First-principles data

We ran r²SCAN on HfW₂O₆ in P4₂/mnm, no. 136 and found that its net moment is 0.00 μB/formula unit.
When Lu₂PaS₄ in P2/m, no. 10 is calculated with r²SCAN (remark: the magnetic order is undecided), the magnetic moment is 1.3 μB/formula unit.